Calculated properties

We ran r²SCAN on NbRuRhGa (P4mm) and found that its crystallographic density D_x is 10.38 g/cm3, its ⟨d_NN⟩ is 2.623 Å, its lattice constant a is 3.018 Å, its cell parameter along the c axis is 6.436 Å and its avg. NN distance at the Ga site (8 neighbors) is 2.606 Å.
When CsCl-type ScMg is calculated with GGA-PBE, the crystallographic density D_x is 2.47 g/cm3, the ΔE vs. competing phases is -4 meV atom⁻¹, the E_coh per atom is 2.85 eV atom⁻¹ and the N(E_F) is 1.30 per eV per atom.
When h-lithium manganese borate is calculated with r²SCAN, the crystallographic density D_x is 3.33 g/cm3, the ΔE vs. competing phases is -7 meV atom⁻¹ and the E_coh per atom is 5.60 eV atom⁻¹.
We ran rev-vdW-DF2 on Cd2OF2 (P-4m2) and found that its crystallographic density D_x is 6.28 g/cm3 and its ΔE vs. competing phases is 134 meV atom⁻¹.
We ran r²SCAN on LiYCu₂O₄ (P4/mmm) and found that its crystallographic density D_x is 5.49 g/cm3, its ΔE vs. competing phases is 98 meV atom⁻¹ and its E_coh per atom is 4.99 eV atom⁻¹.
When 4H-barium manganite is calculated with r2SCAN+U+rVV10, the crystallographic density D_x is 6.34 g/cm3 and the ΔE vs. competing phases is 8 meV atom⁻¹. When BaMnO3 (β, hexagonal, P63/mmc) is measured, the density is 6.11 g/cm³ (X-ray density).
When MoO3·H2O (P21) is calculated with r2SCAN+rVV10, the crystallographic density D_x is 3.87 g/cm3 and the E_coh per atom is 4.81 eV atom⁻¹. Measurements on H2MoO4 (phase not stated) find a density of 3.112 g/cm³.
When LiMnSi₂O₆ (Cmc2₁) is calculated with r2SCAN+U+rVV10, the crystallographic density D_x is 3.28 g/cm3 and the ΔE vs. competing phases is 48 meV atom⁻¹.
When Cr2IrB2 (P4/mbm) is calculated with GGA-PBEsol, the crystallographic density D_x is 10.86 g/cm3 and the N(E_F) is 0.64 per eV per atom.
We ran r²SCAN on Sc₂Rh₅PdB₂ (P4/mmm) and found that its crystallographic density D_x is 8.79 g/cm3, its ΔE vs. competing phases is 7 meV atom⁻¹ and its N(E_F) is 0.51 per eV per atom.
We ran GGA-PBE on γ-Sr₂GeSe₄ and found that its crystallographic density D_x is 4.45 g/cm3, its ΔE vs. competing phases is -10 meV atom⁻¹ and its E_coh per atom is 3.80 eV atom⁻¹. Experiment gives it a density of 4.66 g/cm³ (orthorhombic, calculated from lattice parameters).
We ran r²SCAN on KMo₂O₆ (Pmmn) and found that its crystallographic density D_x is 4.53 g/cm3, its ΔE vs. competing phases is 105 meV atom⁻¹, its E_coh per atom is 5.33 eV atom⁻¹ and its N(E_F) is 0.12 per eV per atom.